DFT results

We ran r²SCAN+U on CeHO5S (P21/c) and found that its stiffness matrix element C44 is 31.0 GPa, its stiffness matrix element C55 is 56.3 GPa, its stiffness matrix element C66 is 30.3 GPa, its stiffness matrix element C15 is -1.9 GPa, its stiffness matrix element C25 is 5.1 GPa and its stiffness matrix element C35 is -4.0 GPa.
We ran r²SCAN on the BCaNRh(001) surface (P4/nmm) (CaN termination above B) and found that its electron work function is 2.84 eV.
When GeMn2Pd (P4/mmm) is calculated with MS-B86bl, the average DOS within approximately ±0.2 eV of the Fermi level is 0.672 states/eV per atom, the Fermi velocity averaged over the Fermi surface is 4.110 10⁵ m/s, the spin polarisation of the electronic states near the Fermi level is -12.94 % and the largest local spin magnetic moment μ_spin is 3.801 μ_B.
When AlCaCu (P-62m) is calculated with PBEsol (remark: without LO-TO splitting), the maximum zone-center phonon frequency (no LO-TO splitting) is 300 cm^-1.
When Br on Se's site in 2H-MoSe2 (P63/mmc) is calculated with r²SCAN+rVV10 with HSE06 band edges, the zero-phonon line energy E_ZPL for capture of a hole by the defect with charge 0 is 1.03 eV, the lattice relaxation energy for hole capture by the 0 charge state is 0.10 eV, the average phonon energy for hole capture in charge state 0 is 26 meV, the lower limit of the Huang-Rhys parameter for hole capture at q = 0 is 3.8, the classical activation energy for non-radiative capture of a hole by the defect with charge 0 is 2.17 eV and the emission peak energy for radiative hole capture in charge state 0 is 0.93 eV.
When lithium thioantimonate (Pmn21) is calculated with r²SCAN, the electron effective mass for density of states calculations is 2.5 m_0, the conduction-band effective DOS at 300 K is 9.9e+19 per cm³, the CB1–CB2 separation is 0.00 eV, the hole effective mass m_h* is 2.5 m_0, the m_dh* is 3.1 m_0 and the N_v at 300 K is 1.4e+20 per cm³.
When PdAg2 (C2/m) is calculated with r²SCAN, the stiffness matrix element C46 is 7.7 GPa.
We ran PBEsol on Sc2SbS (R-3m) and found that its min. optical phonon freq. at Γ (imag. as negative) is 165.8 cm^-1, its phonon contribution to the basal-plane electrical resistivity at 300 K is 29.65 μΩ cm, its ρ_ph(300 K) along c is 70.09 μΩ cm, its λ is 0.429 and its electron MFP at 300 K is 4.742 nm.
We ran SCAN on CdMgPbSnTe4 (P2/m) and found that its formation energy from the elements is -0.44 eV/atom.
When the ZnCdSe (43.75% Zn)–CdSTe (37.5% Te) heterointerface, (001) orientation, at the in-plane lattice constant of Zn0.4375Cd0.5625Se is calculated with HSE06+SOC, the conduction band step from the first layer to the second layer is -0.0626 eV, the valence band step from the second layer to the first layer is -0.582 eV, the theoretical energy gap of the first layer is 1.69 eV and the theoretical energy gap of the second layer is 1.04 eV.
When AgInSnTe4 (I-4) is calculated with r²SCAN+rVV10 and r²SCAN, the maximum longitudinal piezoelectric modulus e is 0.20 C/m2, the piezoelectric coefficient d_33 maximized over crystal orientation is 5.7 pC/N, the largest shear component of the piezoelectric strain tensor is 13.4 pC/N, the magnitude of d_h is 0.0 pC/N, the largest longitudinal piezoelectric voltage constant is 47.7 mV m/N and the square of the maximum thickness-mode electromechanical coupling factor is 0.6 %.
We ran r²SCAN on Ir2Ta5V (P-4m2) and found that its number of electrons in occupied 5d states per Ta atom is 4.0, its Ta 5d-band center vs. E_F (occupied states) is -2.66 eV, its number of electrons in occupied 3d states per V atom is 3.9, its V 3d-band center vs. E_F (occupied states) is -1.79 eV, its number of electrons in occupied 5d states per Ir atom is 7.8 and its Ir 5d-band center vs. E_F (occupied states) is -3.79 eV.
When FMoTe3Ti (P3m1) is calculated with r²SCAN+rVV10, the titanium electric field gradient (V_zz) is 0.177 ×10²¹ V/m², the titanium electric field gradient (EFG) asymmetry parameter is 0.00, the Ti quadrupolar coupling constant C_Q (absolute value) is 1.06 MHz, the Ti NQR frequency ν_NQR (highest line) is 0.226 MHz, the molybdenum electric field gradient (V_zz) is -5.87 ×10²¹ V/m² and the molybdenum electric field gradient (EFG) asymmetry parameter is 0.00.
We ran r²SCAN+rVV10 on Cd3Si2Y2 (C2/m) and found that its V/N is 21.2 Å³ per atom.
When Hg5Te4S (R3m) is calculated with r²SCAN+rVV10, the V/N is 32.8 Å³ per atom.
When N7Sr5W2 (P-1) is calculated with r²SCAN, the K/μ is 2.11, the v_l is 4.52 km/s, the transverse sound velocity is 2.44 km/s, the average speed of sound is 2.72 km/s, the T_Debye is 309 K and the minimum lattice thermal conductivity is 0.76 W/m-K.
When ScTeZn (R-3m) is calculated with r²SCAN+rVV10, the intraband plasma frequency is 1.90 eV, the RMS Fermi velocity is 3.59 ×10⁵ m/s, the ρλ is 57.0 ×10⁻¹⁶ Ω m², the ω_p,min is 0.42 eV, the largest principal plasma frequency is 2.30 eV and the ρ × λ (best axis) is 39.4 ×10⁻¹⁶ Ω m².
When Ni5SnZn2 (I4/mmm) is calculated with r²SCAN, the number of electrons in occupied 3d states per Ni atom is 9.0, the Ni 3d-band center vs. E_F (occupied states) is -1.77 eV, the number of electrons in occupied 3d states per Zn atom is 10, the Zn 3d-band center vs. E_F (occupied states) is -7.49 eV, the number of electrons in occupied 5s states per Sn atom is 1.4 and the Sn 5s-band center vs. E_F (occupied states) is -8.72 eV.
We ran r²SCAN on Si2Sn5Sr4 (P2/m) and found that its stiffness matrix element C46 is 1.4 GPa.
We ran HSE06 on C12H13NOS (P21) and found that its theoretical lowest direct bandgap is 3.83 eV and its theoretical E_g^SOC is 3.83 eV.
We ran r²SCAN+rVV10 on BaTeSe3 (Pnma) and found that its centre of gravity of the occupied Se 4p states with respect to the top of the valence band is -1.79 eV.
When inverse weberite ZnFeF5·2H2O is calculated with r²SCAN+U, the c-axis hole effective mass is 1.9 m_0, the effective mass of holes in the b direction is 3.3 m_0 and the a-axis hole effective mass is 9.6 m_0.
We ran rev-vdW-DF2 on a neutral vacant selenium site (Va(Se)) (site 1 of 3) in HfSe3TeZr (P-3m1) (pure-element reservoirs, 36-atom supercell) (remark: doubtful: it includes the strain energy of another functional's geometry) and found that its formation energy E_f is 3.87 eV.
We ran HSE06 on the orthorhombic lithium vanadyl phosphate(100) surface (O termination above O2P, from the bulk band edges) and found that its VBM depth below vacuum is 7.59 eV.
We ran r²SCAN+U+rVV10 on cobalt(II) hexafluoroarsenate (P-1) and found that its energy above the convex hull is 0.0 meV/atom and its volumetric mass density is 4.11 g/cm^3.
We ran r²SCAN on Pd4PtSb2 (P4/mmm) and found that its ħω_p (intraband, unscreened) is 4.97 eV, its unscreened plasma energy (minimum over polarisation directions) is 4.92 eV, its negative of the ratio of the real to the imaginary part of the permittivity at 633 nm is 0.24, its percentage of solar radiation absorbed by an opaque slab is 39 %, its visible transmittance T_vis at a film thickness of 10 nm is 23 % and its spectral width of the indefinite-permittivity range is 0.00 eV.
We ran r²SCAN+rVV10 with HSE06 band edges on an iodine dopant on a selenium site (I(Se)) in CuP2Se (Pbca) (at the defect's most favorable μ limit) and found that its formation energy ΔE_f with the Fermi level at the center of the bandgap is 1.68 eV.
We ran r²SCAN+rVV10 on stannite-type Cu2HgSiTe4 and found that its electron effective mass is 0.15 m_0.
When Hg3ZnSeSTe2 (Amm2) is calculated with WC, the formation energy from the elements is -0.24 eV/atom.
We ran r²SCAN+rVV10 with HSE06 band edges on a phosphorus dopant on a sulfur site (P(S)) in DyKS2 (R-3m) (at the defect's most favorable μ limit) and found that its formation energy at the VBM for charge state +3 is 0.00 eV, its formation energy at the VBM for charge state +2 is 0.41 eV, its formation energy at the VBM for charge state +1 is 0.98 eV, its formation energy at the VBM for charge state 0 is 1.63 eV and its formation energy at the VBM for charge state -1 is 2.92 eV.
We ran PBEsol on NbSn3 (P42/mnm) and found that its theoretical band-gap energy is 0.00 eV.
We ran r²SCAN+SOC on open-framework silicon (Si24) (remark: The undoped crystal's own electrons and holes change the coefficient by 10 μV/K or more up to 10¹⁹ per cm³ at 900 K, and the second set's often at heavier doping and lower temperature too. Those values hang on the gap, and on giving electrons and holes the same relaxation time. r2SCAN usually makes a gap too narrow. HSE06 gives these bands a gap of 1.03 eV) and found that its undoped Seebeck coefficient at 600 K is -41 uV/K and its undoped Seebeck coefficient at 900 K is -52 uV/K.